When LiCaNi2P2 (P-3m1) is calculated with r²SCAN+rVV10, the net moment is 0.00 μB/formula unit.
When SrZn₃O₄ (P2₁, #4) is calculated with DFT (r2SCAN), the net moment is 0.00 μB/formula unit.
When RuO₂ (Pbcn, #60) is calculated with DFT (r2SCAN), the net moment is 0.00 μB/formula unit.
When Hf₂B₃ (Cmcm, #63) is calculated with DFT (r2SCAN), the net moment is 0.00 μB/formula unit.
We ran DFT (r2SCAN) on LiZn2BO4 (Pnma) and found that its net moment is 0.00 μB/formula unit.
We ran DFT (PBEsol) on HfFe₂ (Fd-3m, #227) and found that its net moment is 3.03 μB/formula unit.
We ran DFT (PBEsol) on Pd5Ni7 (Cmmm) (remark: another spin order may be lower) and found that its net moment is 6.48 μB/formula unit.
We ran DFT (r2SCAN) on Ta₂NiH₃ (Cc, #9) and found that its net moment is 0.00 μB/formula unit.
We ran DFT (r2SCAN) on HfMoNi₆ (P-6m2, #187) and found that its net moment is 0.00 μB/formula unit.
When SrSn₃Se₄ (R-3m, #166) is calculated with r²SCAN+rVV10, the net moment is 0.00 μB/formula unit.
We ran DFT (r2SCAN) on CaZnMoO5 (C2/m) and found that its net moment is 0.00 μB/formula unit.
When SrGaAsO (P6₃mc, #186) is calculated with DFT (r2SCAN), the net moment is 0.00 μB/formula unit.
We ran r²SCAN+U on Mn3WO6 (R3) and found that its net moment is 5.0 μB/formula unit.
We ran DFT (r2SCAN) on Hf₂CuSi₃ (Cmcm, #63) and found that its net moment is 0.00 μB/formula unit.
When Sc₆Mn₃Ni₆RuGa₂ (C2/m, #12) is calculated with DFT (r2SCAN) (remark: the magnetic order is undecided), the net moment is 2.92 μB/formula unit.
We ran DFT (r2SCAN) on Nb15Mn16Si (Fm-3m) and found that its net moment is 0.00 μB/formula unit.
We ran DFT (r2SCAN) on D019 MoCo₃ (remark: other calculations of this phase find no net moment) and found that its net moment is 1.94 μB/formula unit.
When MnGeO₃ ilmenite is calculated with r²SCAN+rVV10, the net moment is 0.00 μB/formula unit.
We ran r²SCAN+U on K5CaNi6O12 (P1) (remark: the magnetic order is undecided) and found that its net moment is 1.00 μB/formula unit.
We ran r²SCAN+D4 on CuHS (Pmn21) and found that its net moment is 0.00 μB/formula unit.
When Dy₆Cu₁₆Al₇ (Fm-3m, #225) is calculated with DFT (r2SCAN) (remark: 4f moments left out), the net moment is 0.00 μB/formula unit.
When La₂CrIr₃P₄ (P-4m2, #115) is calculated with hybrid DFT (HSE06) (remark: other calculations of this phase find no net moment), the net moment is 3.25 μB/formula unit.
When CuGe₂O₅ (P-1, #2) is calculated with hybrid DFT (HSE06) (remark: another spin order may be lower), the net moment is 1.00 μB/formula unit.
When Y₈RhCu₂ (C2/m, #12) is calculated with DFT (r2SCAN), the net moment is 0.67 μB/formula unit.
When NbPS (Immm, #71) is calculated with r²SCAN+rVV10, the net moment is 0.00 μB/formula unit.
When FeMn₄ (I4/m, #87) is calculated with optB86b-vdW, the net moment is 0.00 μB/formula unit.
We ran r²SCAN+U on Ni₅W₂O₁₂ (R-3, #148) and found that its net moment is 0.00 μB/formula unit.
When VCl₃ (P-1, #2) is calculated with r²SCAN+U+rVV10, the net moment is 0.00 μB/formula unit.
When LaIr₃ (R-3m, #166) is calculated with PBE+D3, the net moment is 0.00 μB/formula unit.
When FeVO₄ (F222, #22) is calculated with r²SCAN-L, the net moment is 0.00 μB/formula unit.
We ran DFT (r2SCAN) on Ba₂GdBiO₆ (R-3, #148) (remark: the magnetic order is undecided) and found that its net moment is 0.00 μB/formula unit.
When K₂NiPdF₆ (Fm-3m, #225) is calculated with DFT (PBE), the net moment is 0.00 μB/formula unit.